Calculated properties

DFT (r2SCAN) run on Y₁₀RuIn₃ (space group P6₃/mmc, No. 194) finished: electrons per atom (filled shells, Y 4d) = 2.0, band centre from the Fermi level (filled shells, Y 4d) = -1.33 eV, electrons per atom (filled shells, Ru 4d) = 7.5, band centre from the Fermi level (filled shells, Ru 4d) = -2.22 eV, electrons per atom (filled shells, In 5s) = 1.2, band centre from the Fermi level (filled shells, In 5s) = -5.79 eV
DFT (r2SCAN) run on anticotunnite Na₂S finished: hole mass (along a) = 0.86 m_e, hole mass (along c) = 3.2 m_e, hole mass (along b) = 3.2 m_e
HSE03 run on Ag3Cd (space group Pm-3m) finished: calculated band gap = 0.00 eV
DFT (r2SCAN) run on MgZnSe₂ (space group Pmc2₁, No. 26) finished: rms displacement along one axis (Mg, 0 K) = 6.0 pm, rms displacement along one axis (Mg, 300 K) = 12.0 pm, rms displacement along one axis (Zn, 0 K) = 5.0 pm, rms displacement along one axis (Zn, 300 K) = 12.0 pm, rms displacement along one axis (Se, 0 K) = 4.4 pm, rms displacement along one axis (Se, 300 K) = 10.7 pm
hybrid DFT (HSE06) run on CsCuGaF₆ (space group Imma, No. 74) finished: calculated least direct gap = 4.59 eV
PET-OMAD-S (machine-learned potential) run on Ir₆SnGe₂B₆ (space group Fmmm, No. 69) finished: highest zone-centre vibration of the computed cell = 660.9 cm⁻¹
r²SCAN+rVV10 run on a-SiCN:H (43 at.% Si, 21 at.% C, 27 at.% N and 9 at.% H, ρ = 2.429 g/cm³) (remark: a learned potential made the glass) finished: pressure = -8.0 GPa
r²SCAN+rVV10 run on Ni₂CuBi₄ (space group Cmcm, No. 63) finished: resistivity times mean free path along worst axis = 35.4 ×10⁻¹⁶ Ω m²
DFT (r2SCAN) run on Cu₃Sn (space group Pm-3m, No. 221) finished: interband ε2 (0.5 eV) = 14, interband ε2 (0.75 eV) = 17, interband ε2 (1 eV) = 32, interband ε2 (1.25 eV) = 31, interband ε2 (1.5 eV) = 23, interband ε2 (2 eV) = 8.5
r²SCAN+rVV10 run on Ba₃Pd₂P₃ (space group Cmcm, No. 63) finished: permittivity at 633 nm (ε1) = 5.4, permittivity at 633 nm (ε2) = 7.6
r²SCAN+rVV10 run on a-Ti₂₀.₁Al₁₅.₈O₆₄ (remark: a learned potential made the glass) finished: mean Born charge (Al) = 3.17 e, mean Born charge (O) = -2.26 e, mean Born charge (Ti) = 4.71 e
hybrid DFT (HSE06) run on ceria (CeO2) (space group Fm-3m), Sc on Ce's site next to a vacancy of O (remark: a lower state of Sc_Ce–v_O(0) may be missing; a lower state of v_O(+1) may be missing) finished: binding energy (positive if they attract) (Sc_Ce(-1) + v_O(+1) → Sc_Ce–v_O(0)) = 0.73 eV
r²SCAN with HSE06 band edges run on Ba₃SrSb₂O₉ (space group P-1, No. 2), point defect V_Sr, Wyckoff position 1b at (0, 0, 0.5), most favourable chemical potential limit for the defect finished: formation energy with Fermi level in mid gap = 0.95 eV
DFT (r2SCAN) run on ZnMoN2 (space group P63mc), at 600 K finished: frequency below which heat is carried in 100 nm grains (50%) = 168 cm-1, frequency below which heat is carried in 100 nm grains (90%) = 287 cm-1
DFT (r2SCAN) run on In₂Al₂PAs₃ (space group P-4m2, No. 115) finished: bulk modulus = 70 GPa
r²SCAN shifted to the HSE06 gap run on Ac(CN₂)F (space group P2₁/m, No. 11) finished: onset of direct absorption at 1 per μm = 5.14 eV, calculated onset above band gap = 0.45 eV, onset of direct absorption at 10 per μm = 5.64 eV, direct absorption at 589 nm = 0.00 per μm, efficiency of an ideal solar cell 0.5 μm thick by direct absorption = 0.0 %
PBE0@PBE run on alpha-BeSO₄, under 1.5 GPa pressure finished: calculated smallest direct gap = 10.25 eV
r²SCAN, without spin-orbit coupling, over all directions run on Ca₂Mg₂As₂O (space group C2/m, No. 12) finished: mean electron effective mass = 0.45 m_e
DFT (r2SCAN) run on Nb₆TaMo₄Ti (space group Immm, No. 71) finished: mean distance from Ta to its 8 nearest neighbours = 2.833 Å
r²SCAN+SOC run on Ba2SiP2 (space group P21/c) (remark: The undoped crystal's own electrons and holes change the coefficient by 10 μV/K or more up to 10¹⁸ per cm³ at 600 K and up to 10¹⁹ at 900 K, and the second set's often at heavier doping and lower temperature too. Those values, of which some even have their sign reversed, hang on the gap, and on giving electrons and holes the same relaxation time. r2SCAN usually makes a gap too narrow. HSE06 gives these bands a gap of 0.80 eV) finished: undoped Seebeck coefficient (best conducting, 300 K) = -454 μV/K, undoped Seebeck coefficient (best conducting, 600 K) = -288 μV/K, undoped Seebeck coefficient (best conducting, 900 K) = -224 μV/K, undoped Seebeck coefficient (second, 300 K) = 150 μV/K, undoped Seebeck coefficient (second, 600 K) = 76 μV/K, undoped Seebeck coefficient (second, 900 K) = -320 μV/K
DFT (r2SCAN) run on SrPdCu₂ (space group Pmmn, No. 59) finished: electrons per atom (filled shells, Pd 4d) = 9.6, band centre from the Fermi level (filled shells, Pd 4d) = -3.00 eV, electrons per atom (filled shells, Cu 3d) = 9.8, band centre from the Fermi level (filled shells, Cu 3d) = -2.82 eV
DFT (r2SCAN) run on Be₃(AsO₄)₂·2H₂O (space group C2/c, No. 15) finished: elastic constant (C44) = 31.5 GPa, elastic constant (C55) = 52.6 GPa, elastic constant (C66) = 17.7 GPa, elastic constant (C15) = 39.7 GPa, elastic constant (C25) = 3.5 GPa, elastic constant (C35) = 24.8 GPa
DFT (r2SCAN) run on Mg₃BN₃ (space group P4/mmm, No. 123) finished: calculated band gap = 0.67 eV
vdW-DF-cx run on K₂FeO₆I (space group Fm-3m, No. 225) (remark: not the ground state) finished: largest spin moment on one atom = 3.831 μB